Simulation summary

Sc-Mg-Rh-Ga compound Sc5Mg2Rh2Ga (space group P4/mbm)
functional: r²SCAN
real relative permittivity (n² − k²) at 633 nm: -2.5
imaginary permittivity ε″ at 633 nm: 15

Ca4Ag3Sn (space group Pmm2)
functional: r²SCAN
real relative permittivity (n² − k²) at 633 nm: -7.8
imaginary permittivity ε″ at 633 nm: 13

Sc-Ru-In compound Sc6RuIn5 (space group Cmmm)
functional: r²SCAN
real relative permittivity (n² − k²) at 633 nm: 0.82
imaginary permittivity ε″ at 633 nm: 20

NpRh3 (space group Pm-3m)
functional: r²SCAN
real relative permittivity (n² − k²) at 633 nm: -8.9
imaginary permittivity ε″ at 633 nm: 26

Mg-Hf-Pd-Au compound MgHfPdAu (space group F-43m)
functional: r²SCAN
real relative permittivity (n² − k²) at 633 nm: -4.5
imaginary permittivity ε″ at 633 nm: 6.1

Y-Rh-Zn-Ga compound Y2Rh5Zn2Ga (space group P4/mbm)
functional: r²SCAN
real relative permittivity (n² − k²) at 633 nm: -4.4
imaginary permittivity ε″ at 633 nm: 18

Hf3InCN (space group P-3m1)
functional: r²SCAN
real relative permittivity (n² − k²) at 633 nm: 1.6
imaginary permittivity ε″ at 633 nm: 20

Ba-Rh-In compound Ba2Rh2In (space group C2/c)
functional: r²SCAN
real relative permittivity (n² − k²) at 633 nm: 0.99
imaginary permittivity ε″ at 633 nm: 19

SnBiAsS (space group Pmm2)
functional: r2SCAN+rVV10
real relative permittivity (n² − k²) at 633 nm: 5.4
imaginary permittivity ε″ at 633 nm: 38

strontium palladium gallium germanide (Sr2PdGa4Ge3) (space group P-4m2)
functional: r²SCAN
real relative permittivity (n² − k²) at 633 nm: -2.0
imaginary permittivity ε″ at 633 nm: 25

AuSbS (space group P213)
functional: r²SCAN
real relative permittivity (n² − k²) at 633 nm: -0.75
imaginary permittivity ε″ at 633 nm: 11

MgZnAl2 (space group I-4m2)
functional: r²SCAN
real relative permittivity (n² − k²) at 633 nm: -41
imaginary permittivity ε″ at 633 nm: 37

gallium selenide (Ga3Se4) (space group P-43m)
functional: r2SCAN+rVV10
real relative permittivity (n² − k²) at 633 nm: 3.1
imaginary permittivity ε″ at 633 nm: 0.41

ScHfRhPd (space group F-43m)
functional: r²SCAN
real relative permittivity (n² − k²) at 633 nm: -4.9
imaginary permittivity ε″ at 633 nm: 7.7

La3Tl (space group Pm-3m)
functional: r²SCAN
real relative permittivity (n² − k²) at 633 nm: -12
imaginary permittivity ε″ at 633 nm: 24

La-Zn-Ga compound La2Zn2Ga (space group C2/m)
functional: r²SCAN
real relative permittivity (n² − k²) at 633 nm: -2.3
imaginary permittivity ε″ at 633 nm: 23

Sn2PO4 (space group C2)
functional: r2SCAN+rVV10
real relative permittivity (n² − k²) at 633 nm: -0.09
imaginary permittivity ε″ at 633 nm: 0.54

Pd-Pt-In compound Pd3Pt2In4 (space group C2/m)
functional: r²SCAN
real relative permittivity (n² − k²) at 633 nm: -5.4
imaginary permittivity ε″ at 633 nm: 9.4

magnesium palladium platinum boride (Mg2Pd4Pt2B) (space group I4/mmm)
functional: r²SCAN
real relative permittivity (n² − k²) at 633 nm: -11
imaginary permittivity ε″ at 633 nm: 23

Li-Ru-Ga compound LiRu2Ga3 (space group Cmmm)
functional: r²SCAN
real relative permittivity (n² − k²) at 633 nm: 4.3
imaginary permittivity ε″ at 633 nm: 18

AcTiAsO2 (space group Cmcm)
functional: r²SCAN
real relative permittivity (n² − k²) at 633 nm: 8.2
imaginary permittivity ε″ at 633 nm: 6.3

Ca4HfTa3N8 (space group R-3m)
functional: r²SCAN
real relative permittivity (n² − k²) at 633 nm: 3.4
imaginary permittivity ε″ at 633 nm: 3.1

Sr-Mg-Ag-Zn compound SrMgAg4Zn2 (space group R-3m)
functional: r²SCAN
real relative permittivity (n² − k²) at 633 nm: -15
imaginary permittivity ε″ at 633 nm: 8.1

strontium silver oxide (Sr2AgO3) (space group Immm)
functional: r²SCAN
real relative permittivity (n² − k²) at 633 nm: 3.5
imaginary permittivity ε″ at 633 nm: 0.13